Simulation summary

Compound, Symmetry, System, Theory, Remark, Result
Cs2TlMoF6, Fm-3m, -, HSE06, -, magnitude of the largest Mo magnetic moment within atomic spheres 1.74 μ_B
AuGeS, Amm2, -, r2SCAN, -, volume 22 Å3/atom
Y2NiTiO6, R3, -, r2SCAN+U, -, magnitude of the Ti quadrupole coupling constant 7.10 MHz; highest Ti NQR frequency 1.52 MHz
SrCu2O3, Pmmn, [001] axis strained uniaxially by -0.5%, r2SCAN, doubtful: the result may have an error that comes from the set-up or the analysis, lowest zone-center optical phonon frequency (negative if imaginary) 123.0 cm⁻¹